DFT results

Sr3Mn2O5Br2 [I4/mmm, #139] | LDA (remark: another spin order may be lower) | magnetic moment 7.93 μB per formula unit
Sc2HfTiN4 [R-3m, #166] | PBEsol | magnetic moment 0.00 μB per formula unit